r2SCAN predicts that La2Mg4RuPd (space group Amm2) has an energy above the ground-state hull of 15 meV/atom, an atomization energy per atom of 3.50 eV atom⁻¹, a density of states at the Fermi level of 0.62 per eV per atom, a bare Sommerfeld coefficient of 11.76 mJ/(mol K²) and a crystal density of 5.13 g/cm^3. r2SCAN predicts that Si7Ge (space group I-42m) has a lowest ω_opt(Γ) (< 0 if imaginary) of 138.9 cm⁻¹, an isotropically averaged linear thermal expansion coefficient (TEC) at room temperature of 2.880 ×10⁻⁶ K⁻¹, a Grüneisen parameter at room temperature of 0.497, a CP(T = 300 K) of 161.36 J/(mol K) and an entropy at 298.15 K of 161.44 J/(mol K). PBEsol+DMFT predicts that Ta3Ni4 (space group I4/mmm) has a Sommerfeld coefficient γ of 9.464 mJ/(mol K²). r2SCAN+U predicts that Mg7FeSi4O16 (space group P-1) has a constant-volume heat capacity at 50 K of 28 J/(mol K), a constant-volume heat capacity at 100 K of 137 J/(mol K), a constant-volume heat capacity at 200 K of 350 J/(mol K), a constant-volume heat capacity at 298 K of 473 J/(mol K), a constant-volume heat capacity at 600 K of 619 J/(mol K) and a constant-volume heat capacity at 1000 K of 666 J/(mol K). PBEsol+DMFT gives MgLaNiAl (space group Cmc21) a Sommerfeld coefficient γ of 3.640 mJ/(mol K²). r2SCAN, harmonic predicts that Cu2SnSe2S (space group Cmc21) has a harmonic vibrational entropy at 298 K from r2SCAN of 223.8 J/(mol K), a highest Γ-point phonon frequency without LO-TO splitting (r2SCAN) of 285 cm⁻¹, a frequency of the most unstable phonon mode from r2SCAN (negative, or 0 if all modes are stable) of 0 cm⁻¹, a r2SCAN frequency of the lowest optical mode at Γ (negative values denote imaginary frequencies) of 45 cm⁻¹, a r²SCAN mean phonon frequency of 152 cm⁻¹ and a vibrational zero-point energy at the r²SCAN level of 28.3 meV/atom. r2SCAN predicts that barringerite (Fe2P) has a phonon contribution to the entropy (T = 50 K) of 3.0 J/(mol K), a phonon contribution to the entropy (T = 100 K) of 16.2 J/(mol K), a phonon contribution to the entropy (T = 200 K) of 47.1 J/(mol K), a phonon contribution to the entropy (T = 298 K) of 71.4 J/(mol K), a phonon contribution to the entropy (T = 600 K) of 120.0 J/(mol K) and a phonon contribution to the entropy (T = 1000 K) of 157.5 J/(mol K). As measured, Fe2P (P-62m) has a standard entropy of 72.4 J/(mol K) (298 K). r2SCAN+U predicts that MgMnO(PO4) (space group Cc) has a constant-volume heat capacity at 50 K of 14.4 J/(mol K), a constant-volume heat capacity at 100 K of 49.6 J/(mol K), a constant-volume heat capacity at 200 K of 102.4 J/(mol K), a constant-volume heat capacity at 298 K of 134.4 J/(mol K), a constant-volume heat capacity at 600 K of 175.2 J/(mol K) and a constant-volume heat capacity at 1000 K of 189.6 J/(mol K). r2SCAN+rVV10 gives melt-quenched amorphous silicon boron titanium oxide (B/(Si+B+Ti) = 0.45, Ti/(Si+B+Ti) = 0.05) (remark: a learned potential made the glass; the cells have voids) a phonon contribution to the entropy at room temperature of 1.68 k_B per atom and a zero-point energy of 114 meV/atom. r2SCAN gives Chevrel-phase BiMo6Se8 an energy above the ground-state hull of 50 meV/atom, an atomization energy per atom of 4.30 eV atom⁻¹, a density of states at the Fermi level of 0.47 per eV per atom, a bare Sommerfeld coefficient of 16.7 mJ/(mol K²), a crystal density of 7.42 g/cm^3 and a DFT+SOC formation energy of -0.541 eV atom⁻¹. PBEsol+DMFT gives TaCo5 (space group Cmmm) a Sommerfeld coefficient γ of 56.262 mJ/(mol K²). PBEsol+DMFT gives Pd2S (space group P63/mmc) a Sommerfeld coefficient γ of 4.761 mJ/(mol K²).